{"formula": "Fe3Co4", "sg": "No. 166", "xc": "DFT-r2SCAN", "absorption of a small sphere in water (400 to 700 nm) [μm²/μm³]": 15, "absorption of a small sphere in water (700 to 1350 nm) [μm²/μm³]": 5.1}
{"formula": "CrMnRuGe", "sg": "No. 216", "xc": "DFT-r2SCAN", "absorption of a small sphere in water (400 to 700 nm) [μm²/μm³]": 8.7, "absorption of a small sphere in water (700 to 1350 nm) [μm²/μm³]": 3.8}
{"formula": "CaSc3Zr2N6", "sg": "No. 12", "xc": "DFT-r2SCAN", "absorption of a small sphere in water (400 to 700 nm) [μm²/μm³]": 5.5, "absorption of a small sphere in water (700 to 1350 nm) [μm²/μm³]": 21}
{"formula": "Ag4ZnGa2", "sg": "No. 71", "xc": "DFT-r2SCAN", "absorption of a small sphere in water (400 to 700 nm) [μm²/μm³]": 12, "absorption of a small sphere in water (700 to 1350 nm) [μm²/μm³]": 2.1}
{"formula": "YMg11", "sg": "No. 141", "xc": "DFT-r2SCAN", "absorption of a small sphere in water (400 to 700 nm) [μm²/μm³]": 8.8, "absorption of a small sphere in water (700 to 1350 nm) [μm²/μm³]": 2.1}
{"formula": "PdRh2Te4", "sg": "No. 12", "xc": "DFT-r2SCAN", "absorption of a small sphere in water (400 to 700 nm) [μm²/μm³]": 20, "absorption of a small sphere in water (700 to 1350 nm) [μm²/μm³]": 4.9}
{"formula": "Y2Ir3GaSi4", "sg": "P-4m2", "xc": "DFT-r2SCAN", "absorption of a small sphere in water (400 to 700 nm) [μm²/μm³]": 19, "absorption of a small sphere in water (700 to 1350 nm) [μm²/μm³]": 6.0}
{"formula": "BaNi2Bi2", "sg": "No. 12", "xc": "DFT-r2SCAN", "absorption of a small sphere in water (400 to 700 nm) [μm²/μm³]": 19, "absorption of a small sphere in water (700 to 1350 nm) [μm²/μm³]": 8.1}
{"formula": "LaMgCu2Si2", "sg": "No. 164", "xc": "DFT-r2SCAN", "absorption of a small sphere in water (400 to 700 nm) [μm²/μm³]": 14, "absorption of a small sphere in water (700 to 1350 nm) [μm²/μm³]": 7.5}
{"formula": "La3YIr8", "sg": "No. 160", "xc": "DFT-r2SCAN", "absorption of a small sphere in water (400 to 700 nm) [μm²/μm³]": 13, "absorption of a small sphere in water (700 to 1350 nm) [μm²/μm³]": 2.6}
{"formula": "NbPtGa", "sg": "No. 194", "xc": "DFT-r2SCAN", "absorption of a small sphere in water (400 to 700 nm) [μm²/μm³]": 13, "absorption of a small sphere in water (700 to 1350 nm) [μm²/μm³]": 4.1}
{"formula": "Ag2Ga3Sn", "sg": "No. 63", "xc": "DFT-r2SCAN", "absorption of a small sphere in water (400 to 700 nm) [μm²/μm³]": 8.0, "absorption of a small sphere in water (700 to 1350 nm) [μm²/μm³]": 1.7}
{"formula": "KCuScSe3", "sg": "No. 11", "xc": "r2SCAN+rVV10", "absorption of a small sphere in water (400 to 700 nm) [μm²/μm³]": 9.4, "absorption of a small sphere in water (700 to 1350 nm) [μm²/μm³]": 13}
{"formula": "HfNbFe2", "sg": "No. 225", "xc": "DFT-r2SCAN", "absorption of a small sphere in water (400 to 700 nm) [μm²/μm³]": 11, "absorption of a small sphere in water (700 to 1350 nm) [μm²/μm³]": 4.4}
{"formula": "Ca3Pd4Sn4", "sg": "No. 71", "xc": "DFT-r2SCAN", "absorption of a small sphere in water (400 to 700 nm) [μm²/μm³]": 30, "absorption of a small sphere in water (700 to 1350 nm) [μm²/μm³]": 7.0}
{"formula": "Y3Mg4Cu2", "sg": "No. 12", "xc": "DFT-r2SCAN", "absorption of a small sphere in water (400 to 700 nm) [μm²/μm³]": 24, "absorption of a small sphere in water (700 to 1350 nm) [μm²/μm³]": 5.3}
{"formula": "Ni3AgO", "sg": "No. 221", "xc": "DFT-r2SCAN", "absorption of a small sphere in water (400 to 700 nm) [μm²/μm³]": 16, "absorption of a small sphere in water (700 to 1350 nm) [μm²/μm³]": 8.4}
{"formula": "Th4GeTe4", "sg": "No. 12", "xc": "r2SCAN+rVV10", "absorption of a small sphere in water (400 to 700 nm) [μm²/μm³]": 9.4, "absorption of a small sphere in water (700 to 1350 nm) [μm²/μm³]": 14}
{"formula": "ScAu5Zn4", "sg": "P4/mmm", "xc": "DFT-r2SCAN", "absorption of a small sphere in water (400 to 700 nm) [μm²/μm³]": 19, "absorption of a small sphere in water (700 to 1350 nm) [μm²/μm³]": 2.5}
{"formula": "BaPdAuIn2", "sg": "P4/nmm", "xc": "DFT-r2SCAN", "absorption of a small sphere in water (400 to 700 nm) [μm²/μm³]": 29, "absorption of a small sphere in water (700 to 1350 nm) [μm²/μm³]": 4.8}
{"formula": "MoRu3", "sg": "No. 25", "xc": "DFT-r2SCAN", "absorption of a small sphere in water (400 to 700 nm) [μm²/μm³]": 6.5, "absorption of a small sphere in water (700 to 1350 nm) [μm²/μm³]": 2.8}
{"formula": "Sr3Sc2Bi4", "sg": "C2/m", "xc": "r2SCAN+rVV10", "absorption of a small sphere in water (400 to 700 nm) [μm²/μm³]": 12, "absorption of a small sphere in water (700 to 1350 nm) [μm²/μm³]": 3.7}
{"formula": "Zr4BiAs2P", "sg": "No. 187", "xc": "DFT-r2SCAN", "absorption of a small sphere in water (400 to 700 nm) [μm²/μm³]": 17, "absorption of a small sphere in water (700 to 1350 nm) [μm²/μm³]": 5.0}
{"formula": "Sc6PSe3S2", "sg": "C2/m", "xc": "DFT-r2SCAN", "absorption of a small sphere in water (400 to 700 nm) [μm²/μm³]": 27, "absorption of a small sphere in water (700 to 1350 nm) [μm²/μm³]": 11}
{"formula": "MgPd3Ga2", "sg": "No. 123", "xc": "DFT-r2SCAN", "absorption of a small sphere in water (400 to 700 nm) [μm²/μm³]": 32, "absorption of a small sphere in water (700 to 1350 nm) [μm²/μm³]": 2.4}
{"formula": "BaPtAs2", "sg": "No. 8", "xc": "r2SCAN+rVV10", "absorption of a small sphere in water (400 to 700 nm) [μm²/μm³]": 12, "absorption of a small sphere in water (700 to 1350 nm) [μm²/μm³]": 2.6}
{"formula": "BaAuSnGe2", "sg": "I4mm", "xc": "DFT-r2SCAN", "absorption of a small sphere in water (400 to 700 nm) [μm²/μm³]": 15, "absorption of a small sphere in water (700 to 1350 nm) [μm²/μm³]": 4.0}
{"formula": "Ti2FeB2", "sg": "No. 65", "xc": "DFT-r2SCAN", "absorption of a small sphere in water (400 to 700 nm) [μm²/μm³]": 12, "absorption of a small sphere in water (700 to 1350 nm) [μm²/μm³]": 5.3}
{"formula": "Sr2Rh2Sn", "sg": "No. 15", "xc": "DFT-r2SCAN", "absorption of a small sphere in water (400 to 700 nm) [μm²/μm³]": 21, "absorption of a small sphere in water (700 to 1350 nm) [μm²/μm³]": 5.1}
{"formula": "SrAg2InAl", "sg": "No. 44", "xc": "DFT-r2SCAN", "absorption of a small sphere in water (400 to 700 nm) [μm²/μm³]": 25, "absorption of a small sphere in water (700 to 1350 nm) [μm²/μm³]": 4.6}
{"formula": "Ba2Mg6Au3", "sg": "P-62m", "xc": "DFT-r2SCAN", "absorption of a small sphere in water (400 to 700 nm) [μm²/μm³]": 32, "absorption of a small sphere in water (700 to 1350 nm) [μm²/μm³]": 3.4}
{"formula": "YZr2InN", "sg": "No. 123", "xc": "DFT-r2SCAN", "absorption of a small sphere in water (400 to 700 nm) [μm²/μm³]": 13, "absorption of a small sphere in water (700 to 1350 nm) [μm²/μm³]": 5.1}